Simulation summary

Sc4TaN5 in C2/m was studied in r2SCAN, where its volume of the unit cell equals 221.4 Å³ and its number of formula units Z equals 2.
HfZrO4 in P2_1/m was studied in PBEsol, where its conventional cell volume equals 249.0 Å³ and its number of atoms in the cell equals 12.
SrSc2SnO6 in R32 was studied in SevenNet-0 (machine-learned potential), where its volume of the unit cell (hexagonal axes) equals 402.6 Å³ and its number of formula units Z equals 3.
SbGaAs2 in Cm was studied in PBEsol, where its volume of the conventional unit cell (Z = 6) equals 619.1 Å³ and its volume per atom equals 25.80 Å³.